Formula  Space group  System  Functional  Remark  Magnetization M [μ_B/atom]
HfGeTe2Se  No. 12  -  r2SCAN+rVV10  -  0.00
CoCsO3  No. 194  -  r2SCAN+U  the magnetic order is undecided  0.40
Eu6N3I2Cl  P-3m1  -  r2SCAN meta-GGA  the magnetic order is undecided  3.50
Mn2NiAuSn2  P-4m2  -  r2SCAN meta-GGA  -  1.34
BaLi2P2  No. 139  -  r2SCAN+rVV10  -  0.00
BiLu2O2  No. 139  -  HSE06 hybrid DFT  -  0.00
SnSbTe2Cl  No. 160  -  r2SCAN+rVV10  -  0.00
ScYSi2  No. 38  -  r2SCAN meta-GGA  -  0.00
PbS  No. 62  -  r2SCAN+rVV10  -  0.00
LiIn5Se4S4  F-43m  -  r2SCAN+rVV10  -  0.00
AgCsF2  No. 123  -  r2SCAN meta-GGA  -  0.00
MnCrO(AsO4)  C2/c  -  r2SCAN meta-GGA  -  0.25
VMg2O3  No. 8  -  r2SCAN meta-GGA  the magnetic order is undecided  0.17
Cu2Li3Na2Ge2  No. 164  -  DFT (PBE)  -  0.00
Ga3Zr5  No. 140  -  DFT (PBE)  -  0.00
YLuCl6  No. 9  -  r2SCAN+rVV10  -  0.00
Ti2CSe  P63/mmc  -  DFT (PBE)  -  0.00
Mn3Ni4CaO8  No. 166  -  r2SCAN meta-GGA  -  0.31
Sn3ZnZr5  No. 193  -  DFT (PBE)  -  0.00
Rb2(OH)2·H2O  Imm2  -  r2SCAN+rVV10  -  0.00
Heusler MnNi2Sn  Fm-3m  (110) surface, 4.2 Å film  DFT (PBEsol)  -  1.12
AlInHgTe4  No. 82  -  r2SCAN meta-GGA  -  0.00
Ba3Ir(CN)3  P63/m  -  r2SCAN meta-GGA  -  0.00
ZrO2  C2/c  -  DFT (PBE)  -  0.00